First-principles data

Compound & Space group & Functional & Remark & Total spin moment [μB per formula unit] \\
\hline
Li2MnWO6 & R3 & r²SCAN & the magnetic order is undecided & 3.0 \\